Computed values

* Tl₂MnSnTe₄ (thallium manganese tin telluride) (space group I4̄2m, no. 121): r2SCAN+rVV10 electron occupation of the 6s subshell per thallium atom 1.9, barycentre of the filled part of the Tl 6s band referenced to the valence band edge Ev -4.91 eV, electron occupation of the 6p subshell per thallium atom 1.1, electron occupation of the 3d subshell per manganese atom 5.4, barycentre of the filled part of the Mn 3d band referenced to the valence band edge Ev -3.18 eV, electron occupation of the 5s subshell per tin atom 1.4
* Zr₅Al₃C (zirconium aluminum carbide) (space group P6₃/mcm, no. 193): r²SCAN electron occupation of the 4d subshell per zirconium atom 3.0, normalized first moment of the occupied Zr 4d projected density of states about EF -1.77 eV, electron occupation of the 3p subshell per aluminum atom 2.3, normalized first moment of the occupied Al 3p projected density of states about EF -1.82 eV, electron occupation of the 2p subshell per carbon atom 3.2, normalized first moment of the occupied C 2p projected density of states about EF -2.96 eV
* KAg(NO3)2 (space group P21/c): r²SCAN electron occupation of the 3p subshell per potassium atom 6.0, barycentre of the filled part of the K 3p band referenced to the valence band edge Ev -11.98 eV, electron occupation of the 4d subshell per silver atom 9.9, barycentre of the filled part of the Ag 4d band referenced to the valence band edge Ev -1.16 eV, electron occupation of the 2p subshell per nitrogen atom 1.8, barycentre of the filled part of the N 2p band referenced to the valence band edge Ev -8.37 eV
* NaSn₂VBr₈ (sodium tin vanadium bromide) (space group P2/m, no. 10): r2SCAN+U+rVV10 electron occupation of the 5s subshell per tin atom 1.9, barycentre of the filled part of the Sn 5s band referenced to the valence band edge Ev -5.16 eV, electron occupation of the 5p subshell per tin atom 1.5, electron occupation of the 3d subshell per vanadium atom 3.4, barycentre of the filled part of the V 3d band referenced to the valence band edge Ev -2.16 eV, electron occupation of the 4p subshell per bromine atom 5.4